[PBE] NiAs-type CrAs [P63/mmc] (remark: other calculations of this phase find no net moment): net magnetisation per formula unit = 2.50 μ_B
[r2SCAN+rVV10] Rb9Pt2C4I5 [#12]: net magnetisation per formula unit = 0.00 μ_B
[LDA] TaRu2Fe [#225]: net magnetisation per formula unit = 4.49 μ_B
[r2SCAN+rVV10] NpI4Cl [#87]: net magnetisation per formula unit = 0.00 μ_B
[HSEsol] EuHgPb [P63mc] (remark: other calculations of this phase find no net moment): net magnetisation per formula unit = 7.03 μ_B
[r²SCAN] MnNiZn2 [#139]: net magnetisation per formula unit = 3.99 μ_B
[r2SCAN+rVV10] CuHg2BS4 [#82]: net magnetisation per formula unit = 0.00 μ_B
[r2SCAN+U] SrCoNbO5 [#15]: net magnetisation per formula unit = 0.00 μ_B
[r²SCAN] PbO2 (lead dioxide) [#14]: net magnetisation per formula unit = 0.00 μ_B
[optB88-vdW] HgMn3S2Te2 [#160] (remark: not the ground state): net magnetisation per formula unit = 14.80 μ_B
[r2SCANh] Sn24Ge7O37(SO3) [P1]: net magnetisation per formula unit = 0.00 μ_B
[r2SCAN+rVV10] Hg3Se2F2 [#199]: net magnetisation per formula unit = 0.00 μ_B